Computed values

We ran r2SCAN on trigonal AlGa2Ni2 [P-3m1, No. 164] (+1% (0001) biaxial strain) and found that its DOS near EF (about ±0.2 eV) is 0.252 states/eV per atom and its average in-plane normal stress (+ tensile, − compressive) is 3.072 GPa. We ran r2SCAN on Ni6IrZn3 [P21/m] and found that its absolute local spin moment on Ir including SOC is 0.32 μB. We ran HSE06+BSE on cubic KRbS [F-43m, No. 216] and found that its binding energy of the first direct exciton is 0.697 eV, its energy of the first bright exciton is 2.688 eV and its n at 589 nm including e–h interaction is 2.225. We ran r2SCAN+rVV10 on tetragonal AgTaF6(110) with a monoclinic Y2SiO5(20-1) overlayer and found that its work of separation is 1.04 J/m², its shortest nearest-neighbour distance across the interface is 1.93 Å and its interface dipole barrier is -0.967 eV. When hexagonal Ag5Sn [P-62m, No. 189] (-2% (0001) biaxial strain) is calculated with HSE06 (remark: without LO-TO splitting), the highest-frequency Γ mode without LO–TO splitting is 152 1/cm. We ran r2SCAN on Zn4Ta2O9 [Pbcn] and found that its hole effective mass along b is 1.4 m_0, its effective hole mass parallel to a is 1.8 m_0 and its m*h,∥c is 1.8 m_0. When tetragonal C2Ge2HfSi3 [P-4m2, No. 115] is calculated with OFR2, the formation enthalpy is 0.07 eV per atom. When hexagonal PRbSn [P63mc, No. 186] is calculated with r2SCAN+rVV10 shifted to the HSE06 gap, the RI at 589 nm (polarization ⊥ c) is 3.67 and the index of refraction along c at a wavelength of 589 nm is 3.12. When triclinic CaCr5La9O30Ti5 [P1, No. 1] is calculated with r2SCAN+U, the Ti–O nearest-neighbor distance is 1.90 Å, the Cr–O nearest-neighbor distance is 1.95 Å, the La–O nearest-neighbor distance is 2.35 Å and the Ca–O nearest-neighbor distance is 2.40 Å. We ran PBEsol on orthorhombic Ag6CoCu5 [Immm, No. 71] and found that its calculated band-gap energy is 0.00 eV. We ran r2SCAN+U on tetragonal BiCoIrO6 [P42nm, No. 102] (temp. 600 K) and found that its phononic part of the thermal conductivity is 4.8 W m⁻¹ K⁻¹, its isotope-pure lattice thermal conductivity (LTC) is 4.8 W m⁻¹ K⁻¹, its lattice thermal conductivity at a grain size of 100 nm is 3.5 W m⁻¹ K⁻¹, its phonon thermal diffusivity Dph is 1.5 mm²/s, its isochoric heat capacity per unit volume is 3.27 MJ/(m³ K) and its heat-capacity-weighted relative anharmonic linewidth (% of phonon frequency) is 3.1. We ran HSE06 on orthorhombic CaS4Y2 [Pnma, No. 62] and found that its calculated band-gap energy is 2.71 eV. We ran r2SCAN on the (100) face of orthorhombic silver indium disulfide [Pmn21, No. 31] (10.3 Å thick film) and found that its valence band maximum below the vacuum level is 5.74 eV. We ran r2SCAN+rVV10 on tetragonal ordered Ba0.5Ca0.5Te2 [P4/nbm, No. 125] and found that its shear modulus is 21.9 GPa, its Young's modulus is 54.9 GPa, its Poisson's coefficient ν is 0.25, its calculated density is 5.50 g/cm3, its incompressibility K is 36.8 GPa and its elastic anisotropy (universal index) is 1.1. When Zn0.8Ta0.2O1.3 on top of Si is calculated with dielectric-dependent PBE0 (remark: a learned potential made the glass; this method failed its lab check), the calculated Eg,ins is 4.265 eV. We ran r2SCAN on the (112) face of tetragonal Al2GaTi [I4/mmm, No. 139] and found that its γ_surf is 1.56 J/m². When K3UCl6 [P21/c] is calculated with r2SCAN+U, the distance to the convex hull is 25 meV atom⁻¹ and the calculated density is 2.90 g/cm3. We ran r2SCAN+rVV10 on RbMnP2Se7 [P1] and found that its mean atoms-in-molecules (AIM) charge on Rb is 0.84 e, its mean atoms-in-molecules (AIM) charge on Mn is 1.19 e, its mean atoms-in-molecules (AIM) charge on P is 0.52 e and its mean atoms-in-molecules (AIM) charge on Se is -0.44 e. We ran r2SCAN+rVV10 on Pm-3m KTaO3(110) on Pnma Sb2Se3(100) and found that its work of separation is 0.587 J/m², its shortest nearest-neighbour distance across the interface is 3.01 Å and its interface dipole barrier is -0.322 eV. We ran r2SCAN+U on the (010) face of triclinic Rb2Ni(H2P2O7)2·2H2O [P-1, No. 2] (top layer a half-occupied layer of O, then H and O) and found that its on-site magnetic moment μ of the outermost Ni atoms is 1.74 μB. When orthorhombic BaInSn6 [Amm2, No. 38] is calculated with r2SCAN, the density of states at the Fermi energy is 0.44 per eV per atom. We ran r2SCAN on Mg5AuIn [P4/mmm] and found that its average atomic basin volume of magnesium from Bader analysis is 8.2 Å³, its average atomic basin volume of gold from Bader analysis is 55.0 Å³ and its average atomic basin volume of indium from Bader analysis is 55.4 Å³. We ran r2SCAN+U on monoclinic AsO4Ti [Cm, No. 8] and found that its density-of-states mass of conduction electrons is 9.1 m_0, its electron effective density of states (Nc) at room temperature is 6.9e+20 cm^-3, its splitting between the lowest and second-lowest conduction bands is 0.02 eV, its effective hole mass is 2.9 m_0, its hole DOS mass mdh is 4.9 m_0 and its valence band effective density of states Nv at room temperature is 2.8e+20 cm^-3. When monoclinic AlLa2Si [P21/m, No. 11] is calculated with LDA, the DOS near EF (about ±0.2 eV) is 0.963 states/eV per atom. When Ba4Si2Te5Se3 [P1] is calculated with r2SCAN and r2SCAN+rVV10, the electronic contribution to the dielectric constant is 5.97, the ionic dielectric constant is 6.27, the refractive index (RI) is 2.44, the Δn is 0.080, the sub-bandgap reflectance is 0.176 and the electronic polarizability is 71.4 Å³ per formula unit. When a complex of a Ga-site vacancy and a Sn-on-In substitution in CuAu-I ordered In0.5Ga0.5As (ordered alloy) is calculated with r2SCAN (remark: Sn_In–v_Ga can rearrange into a lower defect; v_Ga can rearrange into a lower defect), the binding energy Eb for Sn(In)^{•} + V(Ga)′′′ ⇌ (Sn(In)–V(Ga))′′ (energy released on pairing) is 0.80 eV. When h-MnO3Sc is calculated with r2SCAN+U and HSE06, the frequency of the strongest IR mode is 354 1/cm, the integrated intensity of the strongest infrared absorption band is 1582 km/mol, the infrared intensity sum is 5194 km/mol and the max. polar LO freq. is 789 1/cm. When rhombohedral F6Ge4S [R3, No. 146] is calculated with rVV10 (remark: without LO-TO splitting), the highest-frequency Γ mode without LO–TO splitting is 440 1/cm. We ran r2SCAN+U on rhombohedral Ca2MnO6W [R3, No. 146] and found that its bulk-to-shear modulus ratio is 2.21, its speed of sound (longitudinal) is 5.97 km s⁻¹, its shear-wave speed cs is 3.17 km s⁻¹, its average sound velocity is 3.54 km s⁻¹, its TD is 456 K and its glass limit of κ_lat is 1.3 W m⁻¹ K⁻¹. We ran r2SCAN on tetragonal AuNTaV2 [P4/mmm, No. 123] and found that its magnetization M is 0.00 μ_B/atom. We ran r2SCAN on tetragonal Ba2O4Pt [I4/mmm, No. 139] and found that its free-carrier plasma energy without interband screening is 2.86 eV, its minimum principal-axis bare plasma energy ħω_p,min is 0.33 eV, its lowest-energy plasmon is 2.45 eV, its interband transition threshold is 1.09 eV, its photon-energy span of the clear window above the plasmon is 0.00 eV and its total solar absorptance of an opaque surface is 71 %. We ran HSE06 on an In-on-Cd substitution in monoclinic CdSO4·H2O [P21/c, No. 14] and found that its (+/-) CTL above the VBM is 4.29 eV and its (+/-) CTL below the CBM is 1.34 eV.